{"compound": "monoclinic NaTiCl2F2", "space_group": "#15", "method": "r²SCAN+U", "average spin moment per Ti atom including induced moments [μB]": 1}
{"compound": "Ti2FeAl3", "space_group": "P63/mmc", "method": "r2SCAN", "average spin moment per Fe atom including induced moments [μB]": 6.46}
{"compound": "CoMnTe", "space_group": "Cmcm", "method": "r2SCAN", "remark": "With all its spins parallel, the crystal lies 21 meV per spin above this order in r2SCAN+rVV10, which is far less than in the model. So its spins don't follow the model, and none of these values can be relied on", "average spin moment per Co atom including induced moments [μB]": 0.88, "average spin moment per Mn atom including induced moments [μB]": 3.47}
{"compound": "triclinic PbOsF7", "space_group": "#2", "method": "r²SCAN+rVV10", "average spin moment per Os atom including induced moments [μB]": 3}